Computed values

| Formula | Symmetry | Method | Result |
|---|---|---|---|
| Sb1 Sm1 Te1 | P4/nmm | MACE-MPA-0 (machine-learned potential) | unit cell volume (Z = 2) 177.2 Å³; volume per atom 29.54 Å³ |
| As2 Ge1 O7 | P6_3/m | DFT (PBEsol) | conventional cell volume 276.2 Å³; number of formula units Z 2; volume per atom 13.81 Å³ |
| Co1 Cu1 Pd1 Pt1 | F-43m | HSE06 hybrid DFT | conventional cell volume 218.8 Å³; number of atoms in the cell 16 |
| tricobalt boride | Pnma | r2SCAN meta-GGA | cell volume (16 atoms) 147.8 Å³ |